## Pm-3m Ba3SnO(100) on a Cmc2_1 MoP2(021) substrate
r2SCAN+rVV10 results
work of separation: 1.61 J/m²
shortest distance across: 3.05 Å
contact potential: -2.16 eV

## Fm-3m Mg2Si(110) on Fd-3m La2Zr2O7(110)
r2SCAN+rVV10 results
work of separation: 0.81 J/m²
shortest distance across: 1.95 Å
interface dipole: 1.12 eV

## P6/mmm YB2(10-11) on I4/mcm CuAl2(110)
r2SCAN+rVV10 results
work of separation: 2.48 J/m²
shortest distance across: 2.18 Å
contact potential: -1.18 eV

## Fm-3m MgS(100) on a Pnma Nd2S3(100) substrate
r2SCAN+rVV10 results
work of separation: 0.43 J/m²
shortest distance across: 2.59 Å
interface dipole: -0.23 eV

## P6_3/mmc Cr2AlC(0001) on a Fm-3m Cu(110) substrate, lattice match 3
r2SCAN+rVV10 results
work of separation: 3.97 J/m²
shortest distance across: 2.40 Å
contact potential: 0.122 eV

## Pnma Co2Si(100) on a C2/m As2Te3(201) substrate
r2SCAN+rVV10 results
remark: this method failed a lab check: work of separation
work of separation: 2.95 J/m²

## C2/m Ni3Sn4(100) on a R-3m RbLuO2(10-11) substrate
r2SCAN+rVV10 results
remark: this method failed a lab check: work of separation
work of separation: 1.31 J/m²

## Fm-3m Pt(111) on a P6_3/mmc AlTi4N3(0001) substrate
r2SCAN+rVV10 results
work of separation: 6.49 J/m²
shortest distance across: 2.40 Å
contact potential: 0.871 eV